Simulation summary

r2SCAN with HSE06 band edges gives lithium at the strontium position in O4 Sr1 Te1 in Pbcn, #60 a unpaired electrons (charge +2) of 1, a unpaired electrons (charge +1) of 0.00, a unpaired electrons (charge 0) of 1 and a unpaired electrons (charge -1) of 0.00.
r²SCAN predicts that Y2Pt2Ga3 in C2/m has a permittivity at 633 nm (ε1) of -4.3 and a permittivity at 633 nm (ε2) of 17.
r²SCAN gives C1 Cr1 In1 V1 in P3̄m1, #164 a mean Bader charge (V) of 1.19 e, a mean Bader charge (Cr) of 1.03 e, a mean Bader charge (In) of -0.46 e and a mean Bader charge (C) of -1.76 e.
r2SCAN+rVV10 predicts that Cl4 Nb1 O1 Tl1 in C2, #5 has a volume of 24 Å³ per atom.
r²SCAN predicts that CsMg4PAs2 in P4/mmm (at 3 GPa) has a static dielectric constant of 11.
r²SCAN predicts that Al4 Pt2 Ru1 in R3̄m, #166 has a unscreened plasma energy of free electrons of 4.89 eV, a least unscreened plasma energy over polarisations of 3.13 eV, a lowest plasmon of 20.47 eV, a sunlight absorbed by an opaque piece of 47 %, a daylight through a 10 nm film of 26 % and a width of hyperbolic range of 0.00 eV.
r²SCAN gives Ge2 Pb1 Si1 in Pmm2, #25 a formation energy of 0.2 eV per atom.
r²SCAN predicts that I3 Na1 O8 in P4̄, #81 has a shear modulus of 11.7 GPa, a Young's modulus of 29.2 GPa, a Poisson ratio of 0.24, a density of 4.61 g/cm³, a hydrostatic bulk modulus of 19.0 GPa and a universal anisotropy index of 0.46.
r²SCAN predicts that Ag4 F7 In1 in P1̄, #2 has a hole mass (at 7° from a) of 2.9 m_e and a hole mass (at 7° from the normal to the ac plane) of 11 m_e.
r2SCAN+rVV10 predicts that 4H SiC(11-20) on Pmc21 AlGaN2(100) [wurtzite (11-20)], fit 2 has a work of separation of 4.53 J/m², a shortest distance across of 1.78 Å and an interface dipole of 1.16 eV.
r²SCAN predicts that a neutral N vacancy in KHf2N3 in P63/mmc (N-rich) has a formation energy of 4.3 eV.
r²SCAN predicts that Mg3 Pd1 Ru2 Sn3 in P6̄2m, #189 has a computed band gap of 0.0 eV.
r2SCAN+rVV10 gives a-Zn₂₁.₇In₁₇.₄Sn₄.₃O₅₆.₅ (remark: a learned potential made the glass; this method failed its lab check; its conductivities tend to be low) a Allen-Feldman thermal conductivity at 300 K of 0.771 W/(m K) and a thermal diffusivity at 300 K of 0.298 mm²/s.
r²SCAN gives BaScS2F in P4/mmm (at 300 K) a lattice thermal conductivity (a) of 4.3 W/(m K), a lattice thermal conductivity (b) of 4.3 W/(m K) and a lattice thermal conductivity (c) of 5.3 W/(m K).
r2SCAN+SOC predicts that As1 Cd1 Ge1 P1 in I2₁2₁2₁, #24 (remark: doubtful: it includes the strain energy of another functional's geometry) has a formation energy of -0.2 eV per atom.
r2SCAN+rVV10 gives Ca1 La2 Sb4 Y1 in P2/m, #10 a shear modulus of 23.1 GPa, a Young's modulus of 60.5 GPa, a Poisson ratio of 0.31, a density of 5.66 g/cm³, a hydrostatic bulk modulus of 53.6 GPa and a universal anisotropy index of 3.1.
r²SCAN gives Al3 N3 V4 Zr2 in C2/c, #15 an elastic constant (C46) of 2.0 GPa.
r²SCAN gives K2 O6 Sr2 Te1 in C2/m, #12 an energy above hull of 43 meV/atom, a cohesive energy of 4.35 eV/atom, a density of 3.95 g/cm³ and a formation energy with spin-orbit coupling of -2.111 eV/atom.
HSE06+D3 predicts that C4 F6 in R3̄m, #166 (under 4.5 GPa) has a volume of 11 Å³ per atom.
HSE gives K2ZrAs2S6 in P-3 a computed least direct gap of 2.68 eV and a computed band gap with spin-orbit coupling of 2.57 eV.
r²SCAN predicts that Al3 Pt4 Sr2 in Cmce, #64 has a plasma frequency of 3.54 eV, a rms Fermi velocity of 4.85 ×10⁵ m/s, a resistivity times mean free path of 20.8 ×10⁻¹⁶ Ω m², a lowest plasma frequency of 3.23 eV, a highest plasma frequency of 3.78 eV and a resistivity times mean free path along best axis of 17.8 ×10⁻¹⁶ Ω m².
r²SCAN predicts that the (110) surface of LaNiBN in P4/nmm (no spin) has a work function of 2.8 eV.
r2SCAN+U predicts that a neutral Si vacancy in SrCrSi4O10 in P4/ncc (Si-rich) has a formation energy of 9.6 eV.
r²SCAN predicts that B10 Rh1 Th2 in Pbam, #55 has a states at Fermi level with spin-orbit coupling of 0.17 per eV per atom.
r²SCAN predicts that yttrium at the titanium position in gamma-TiAl (1 out of 16) has a lattice constant a of 2.842 Å, a lattice constant c of 4.079 Å, a mean distance from the doped site to its 12 nearest neighbours of 2.947 Å and a change in volume per atom of 2.594 %.
r²SCAN gives La2 Mg4 Ni1 Pt1 in Amm2, #38 a mean Bader charge (La) of 1.13 e, a mean Bader charge (Mg) of 0.98 e, a mean Bader charge (Ni) of -2.92 e and a mean Bader charge (Pt) of -3.26 e.
HSE gives F on Te's site in OsTe2 in Pnnm a transition level above valence band (+1/0) of 0.29 eV, a transition level below conduction band (+1/0) of 0.83 eV, a transition level above valence band (0/-1) of 0.55 eV and a transition level below conduction band (0/-1) of 0.58 eV.
r²SCAN predicts that Ba1 O4 Rh1 Sr1 in I4mm, #107 has an elastic constant (C11) of 209 GPa, an elastic constant (C12) of 126 GPa, an elastic constant (C13) of 68.1 GPa, an elastic constant (C33) of 216 GPa, an elastic constant (C44) of 53.5 GPa and an elastic constant (C66) of 65.6 GPa.
PET-MAD-S 1.6+D3(BJ) (machine-learned potential) predicts that a sheet of ordered Ga₀.₅Al₀.₅Se₀.₅S₀.₅ (bilayer, parallel stacking, Se over S) has a binding energy of the two layers of 0.183 J/m².
r²SCAN predicts that CrMnCoGe in F-43m has a plasma frequency of 2.72 eV, a rms Fermi velocity of 3.63 ×10⁵ m/s, a resistivity times mean free path of 25.5 ×10⁻¹⁶ Ω m² and a spin polarisation of current of 100 %.
r²SCAN predicts that the (100) surface of Ga3Al8IrO18 in P21/m has a surface ionization energy of 5.4 eV.
r²SCAN predicts that Co1 Ga3 Hf4 in Pmm2, #25 has a mean Bader basin volume (Hf) of 15.7 Å³, a mean Bader basin volume (Co) of 19.2 Å³ and a mean Bader basin volume (Ga) of 20.4 Å³.